Calculated properties

hexagonal AlHfNiZn (space group P63mc, no. 186) | r²SCAN | cell volume (Z = 2): 120.8 Å³
trigonal Br6InLiTh (space group P-31c, no. 163) | r2SCAN+rVV10 | cell volume: 619.2 Å³ | number of atoms in the cell: 18
BiGeS4 (space group P-1) | r2SCAN+rVV10 | cell volume: 301.0 Å³ | number of atoms in the cell: 12
orthorhombic HfInZr6 (space group Amm2, no. 38) | PBEsol (remark: doubtful: it relaxed to a cell whose proportions differ from the given one's by over 8%) | cell volume: 1052 Å³ | number of formula units Z: 6
α-titanium (space group P63/mmc, no. 194) | PBEsol | cell volume (2 atoms): 33.47 Å³
Zn3BeTe4 (space group P-43m) | r²SCAN | cell volume (Z = 1): 216.2 Å³ | volume per atom: 27.02 Å³
Ge2Sb2Se5 (space group R3m) | rVV10 | cell volume (hexagonal axes): 730.8 Å³ | number of atoms in the cell: 27
cubic CoGeLiNi (space group F-43m, no. 216) | HSE06 | cell volume: 171.3 Å³ | number of atoms in the cell: 16 | volume per atom: 10.71 Å³